Calculated properties

We ran PET-OMat-S (machine-learned potential) on MgYCu2Ga2 (P-3m1, trigonal) and found that its cell volume per atom is 18 Å³/atom.